Calculated properties

PbGa2O4 [Cc]
functional: MACE-MPA-0 (machine-learned potential)
conventional cell volume: 445.1 Å³
number of atoms in the cell: 28

Rb2WF6 [P-3m1]
functional: DFT-r2SCAN
volume of the unit cell (9 atoms): 149.8 Å³

PuAl3 [Pm-3m]
functional: DFT-PBEsol
remark: not the ground state
volume of the conventional unit cell: 75.42 Å³
number of formula units Z: 1

CrC [Fm-3m]
functional: PET-OMat-S (machine-learned potential)
unit cell volume: 67.38 Å³
number of formula units Z: 4
volume per atom: 8.422 Å³

K2NaBP2 [C2/m]
functional: r2SCAN+rVV10
unit cell volume: 637.4 Å³
number of atoms in the cell: 24

RuIr [Pm-3m]
functional: DFT-r2SCAN
remark: doubtful
cell volume (2 atoms): 29.50 Å³

LuTe [P-6m2]
functional: r2SCAN+rVV10
cell volume: 54.44 Å³
number of atoms in the cell: 2

BaWO4 [Cmcm]
functional: MACE-MPA-0 (machine-learned potential)
cell volume (Z = 4): 367.2 Å³

Ni7PdAl2 [P4/m]
functional: DFT-r2SCAN
cell volume: 227.6 Å³
number of atoms in the cell: 20
volume per atom: 11.38 Å³

BaIn2O4 [P21/c]
functional: DFT-r2SCAN
volume of the conventional unit cell (Z = 8): 828.8 Å³

Sc3SnO2 [P63/mmc]
functional: r2SCAN+D3(BJ)
unit cell volume: 173.7 Å³
number of formula units Z: 2

CdI2-type HfSe2
functional: r2SCAN+rVV10
cell volume V: 75.58 Å³
number of formula units Z: 1

NbPtS4 [P2/m]
functional: PBE+D3(BJ)
cell volume (Z = 1): 113.2 Å³

RbThCuS3 [Cmcm]
functional: SevenNet-0 (machine-learned potential)
cell volume V: 641.3 Å³
number of formula units Z: 4

BaCuSF [P4/nmm]
functional: PET-MAD-S 1.6 (machine-learned potential)
unit cell volume: 151.4 Å³
number of atoms in the cell: 8

ordered HgS0.5Te0.5 [P3m1]
functional: DFT-PBEsol
remark: doubtful
unit cell volume: 119.8 Å³
number of atoms in the cell: 4
volume per atom: 29.96 Å³